Computed values

Cu$_{2}$MgSiSeS$_{3}$ [Cm, monoclinic], holes by r2SCAN + spin-orbit coupling => S at carrier concentration 1e+18 cm⁻³ and T = 600 K 744 μV K⁻¹, S at carrier concentration 1e+19 cm⁻³ and T = 600 K 546 μV K⁻¹, S at carrier concentration 1e+20 cm⁻³ and T = 600 K 352 μV K⁻¹, S at carrier concentration 1e+21 cm⁻³ and T = 600 K 182 μV K⁻¹
rutile-type CaCl$_{2}$, holes by HSE06 + spin-orbit coupling => S at carrier concentration 1e+18 cm⁻³ and T = 600 K 688 μV K⁻¹, S at carrier concentration 1e+19 cm⁻³ and T = 600 K 491 μV K⁻¹, S at carrier concentration 1e+20 cm⁻³ and T = 600 K 297 μV K⁻¹, S at carrier concentration 1e+21 cm⁻³ and T = 600 K 138 μV K⁻¹
AgSn$_{2}$TeS$_{3}$ [R$\bar{3}$m, rhombohedral], holes by HSE06 + spin-orbit coupling => S at carrier concentration 1e+18 cm⁻³ and T = 600 K 156 μV K⁻¹, S at carrier concentration 1e+19 cm⁻³ and T = 600 K 452 μV K⁻¹, S at carrier concentration 1e+20 cm⁻³ and T = 600 K 275 μV K⁻¹, S at carrier concentration 1e+21 cm⁻³ and T = 600 K 90 μV K⁻¹
N$_{2}$H$_{9}$InP$_{2}$O$_{8}$ [Fdd2, orthorhombic], conduction-band electrons by r2SCAN + spin-orbit coupling => S at carrier concentration 1e+18 cm⁻³ and T = 600 K -484 μV K⁻¹, S at carrier concentration 1e+19 cm⁻³ and T = 600 K -289 μV K⁻¹, S at carrier concentration 1e+20 cm⁻³ and T = 600 K -117 μV K⁻¹